Calculated properties

* orthorhombic C2InNb4 [Cmcm]: PBEsol with the coupling to phonons Sommerfeld coefficient 13.09 mJ/(mol K²)